Y2UO6 [P-3m1]; DFT-r2SCAN; volume of the unit cell 115.0 Å³; number of formula units Z 1
LaSbS3 [P21/c, monoclinic]; r²SCANh; volume of the unit cell (Z = 4) 507.4 Å³
ScTeH [P-6m2]; DFT (LDA); volume of the unit cell 46.29 Å³; number of formula units Z 1
MnGa2S4 [I-4]; DFT-r2SCAN; volume of the unit cell (14 atoms) 306.0 Å³
HfSe [P-6m2, hexagonal]; DFT-PBE; volume of the unit cell 39.08 Å³; number of formula units Z 1
Ba3Si2GeO9 [R-3m, rhombohedral]; DFT (LDA); volume of the unit cell (hexagonal axes) 530.1 Å³; number of atoms in the cell 45; volume per atom 11.78 Å³
Sr3Ba3S2Se4 [C2, monoclinic]; DFT-HSE06; volume of the unit cell 778.6 Å³; number of atoms in the cell 24
α-ZrNBr; DFT-PBE; volume of the unit cell (6 atoms) 147.8 Å³; volume per atom 24.64 Å³
CuIr [P4/mmm, tetragonal]; DFT-r2SCAN; volume of the unit cell 26.06 Å³; number of formula units Z 1; volume per atom 13.03 Å³
GaMg2PN4 [Pmn21, orthorhombic]; r²SCAN+D3(BJ)-ATM; volume of the unit cell 174.3 Å³; number of formula units Z 2; volume per atom 10.89 Å³
CoBiS2 [C2/m]; DFT-HSE06; volume of the unit cell (8 atoms) 157.4 Å³
B3PAsSb [Imm2, orthorhombic]; DFT (LDA); volume of the unit cell (Z = 2) 167.1 Å³; volume per atom 13.92 Å³